Computed values

| Compound | Symmetry | Functional | Volume [Å³ per atom] |
|---|---|---|---|
| ordered Mg$_{0.5}$Hg$_{0.25}$Zn$_{0.25}$S | I-42m | PET-OMat-S+D3(BJ) (machine-learned potential) | 22 |